DFT results

Within HISS, TiF (R-3m) (at a pressure of 6 GPa) is found to have a computed band gap of 0.0 eV.
Within DFT (PBEsol), Mg3BaSe4 (P63/mmc) is found to have a hole mass (harmonic mean over directions) of 0.311 m_e, a shear modulus (Hill average) of 32.34 GPa, a Young's modulus (Hill average) of 81.33 GPa, an elastic constant C11 of 92.34 GPa and an elastic constant C12 of 36.11 GPa.
IrK2Rb3O6 (C2/m) was studied in DFT (r2SCAN), where its net moment equals 0.2 μB per atom.
chalcopyrite CuGaSe2 (I-42d) (+1.5% biaxial strain in the (110) plane) was studied in DFT (r2SCAN), where its lowest optical phonon at the zone centre (negative if imaginary) equals 66.07 cm⁻¹.